DFT results

HfAu in P4/nmm / DFT (r2SCAN) / ρλ product along the least favorable axis: 22.9 ×10⁻¹⁶ Ω m²
Ba6Pd2Zn in P-31m / DFT (r2SCAN) / electric field gradient (EFG) V_zz at barium nuclei: 6.19 ×10²¹ V/m² / EFG asymmetry parameter η at the Ba site: 0.92 / Ba NQCC (absolute value): 35.3 MHz / highest Ba NQR frequency: 20.0 MHz
BaSi2S5 in Fd-3m / r2SCAN+rVV10 / number of electrons in occupied 5p states per Ba atom: 6.0 / barium 5p band centre (filled states only, valence band top at zero): -11.94 eV / number of electrons in occupied 3p states per Si atom: 2.2 / number of electrons in occupied 3p states per S atom: 4.8 / sulfur 3p band centre (filled states only, valence band top at zero): -2.03 eV
post-perovskite CaSnO3, electron carriers / HSE06+SOC / max. power factor/τ (T = 300 K): 2.5 ×10¹⁰ W/(m K² s) / max. power factor/τ (T = 600 K): 6.8 ×10¹⁰ W/(m K² s) / max. power factor/τ (T = 900 K): 12 ×10¹⁰ W/(m K² s)
RhPd2 in P-3m1 / DFT-PBEsol / shear modulus G: 86 GPa / modulus of elasticity in tension: 230 GPa
K2Pd3Tl in R-3m / DFT (r2SCAN) / imaginary part of the dielectric constant due to interband transitions at 0.5 eV: 10 / imaginary part of the dielectric constant due to interband transitions at 0.75 eV: 10 / imaginary part of the dielectric constant due to interband transitions at 1 eV: 13 / imaginary part of the dielectric constant due to interband transitions at 1.25 eV: 14 / imaginary part of the dielectric constant due to interband transitions at 1.5 eV: 18 / imaginary part of the dielectric constant due to interband transitions at 2 eV: 14
MgO, N_O-Vac_O pair / PBE0 (remark: N_O–v_O(+5) may not be converged) / binding energy (isolated defects minus complex) for N_O^3+ + Vac_O^2+ → (N_O–Vac_O)^5+: -1.02 eV
Sr2V3O9 in P2_1/c / hybrid DFT (HSE06) / largest absolute integrated magnetization in any V atomic sphere: 0.72 Bohr magnetons
CoSr on amorphous ZrO2 / r2SCAN with HSE06 band edges (remark: a learned potential made the glass; doubtful) / p-type barrier height: 4.38 eV
melt-quenched amorphous Na2Si2O5, vanadium dopant on a Si site / hybrid DFT (HSE06) (remark: this method missed its lab check; a learned potential made the glass; HSE06 spreads holes too much in silica) / σ[ε_vert(+1→0) − E_VBM] over sites: 0.46 eV / σ[ε_vert(0→+1) − E_VBM] over sites: 0.31 eV / σ[ε_vert(-1→0) − E_VBM] over sites: 0.55 eV / σ[ε_vert(-2→-1) − E_VBM] over sites: 0.99 eV
Rb3Y3NpTe8 in R-3m / r2SCAN+rVV10 / electric field gradient (EFG) V_zz at rubidium nuclei: -3.36 ×10²¹ V/m² / EFG asymmetry parameter η at the Rb site: 0.47 / Rb NQCC (absolute value): 10.9 MHz / highest Rb NQR frequency: 5.63 MHz / electric field gradient (EFG) V_zz at yttrium nuclei: -0.33 ×10²¹ V/m² / EFG asymmetry parameter η at the Y site: 0.47
pyrochlore Lu2Ti2O7 in Fd-3m / DFT (r2SCAN) / number of electrons in occupied 2p states per O atom: 4.9 / oxygen 2p band centre (filled states only, valence band top at zero): -2.45 eV
Rb2Ba3US6 in C2/m / r2SCAN+rVV10 / magnitude of the U spin magnetic moment with spin-orbit coupling: 1.82 Bohr magnetons
Fm-3m Cu(110) on Fm-3m LuN(100), fit 2 / r2SCAN+rVV10 / closest atomic contact across the interface: 1.99 angstrom / interface dipole barrier: 1.69 eV
ScVSbO6 in C2/c, for T = 600 K / r2SCAN+U / κ_L: 3.2 W/(m·K) / isotopically pure lattice thermal conductivity: 3.2 W/(m·K) / lattice thermal conductivity κ_L for 100 nm grains: 2.7 W/(m·K) / lattice thermal diffusivity (D_lat): 0.96 mm²/s / volumetric heat capacity at constant volume: 3.37 MJ/(m³ K) / heat-capacity-weighted anharmonic linewidth-to-frequency ratio in percent: 4.6
C16H15ClN4O2 in P-1 / r2SCAN+rVV10 / number of electrons in occupied 2p states per N atom: 3.2 / nitrogen 2p band centre (filled states only, valence band top at zero): -5.32 eV / number of electrons in occupied 3p states per Cl atom: 5.1 / chlorine 3p band centre (filled states only, valence band top at zero): -3.76 eV